crystal; symmetry; theory; remark; result
HfGe₃O₈; C2/m; PBE; -; volume of the conventional unit cell (24 atoms) 252.9 Å³
calcium sulfide (Ca₆S₅); C2/m; r2SCAN+D4; -; "volume of the conventional unit cell 544.5 Å³; number of atoms in the cell 22"
Ca6AlFeO2; Fm-3m; LDA; doubtful; volume of the conventional unit cell (40 atoms) 821.7 Å³
potassium tantalum niobium oxide (K₂TaNbO₆); R3m; PBE; -; "volume of the conventional unit cell (hexagonal axes) 397.1 Å³; number of formula units Z 3"
intermetallic Mo₆RuAg; Pm-3; BEEF-vdW; -; "volume of the conventional unit cell 127.3 Å³; number of formula units Z 1; volume per atom 15.92 Å³"
intermetallic Hf₃VFe₄; P4/mmm; MACE-MPA-0 (machine-learned potential); -; volume of the conventional unit cell (Z = 1) 116.3 Å³
strontium calcium sulfide (SrCaS₂); P4/nmm; r2SCAN+rVV10; -; "volume of the conventional unit cell 201.0 Å³; number of atoms in the cell 8; volume per atom 25.13 Å³"
barium ruthenium germanide (BaRu₃Ge₆); Cmcm; r²SCAN; -; volume of the conventional unit cell (40 atoms) 791.6 Å³